We ran an optimally tuned hybrid (PBE-based) on AlCdSbTe (No. 160) and found that its optimally tuned short-range exact-exchange fraction is 28.8 % and its spread Ω of the Wannier function used in the optimal tuning is 4.02 Å².
We ran an optimally tuned hybrid (PBE-based) on AgGaTe2 (I-42d) and found that its optimally tuned short-range exact-exchange fraction is 30.3 % and its spread Ω of the Wannier function used in the optimal tuning is 3.18 Å².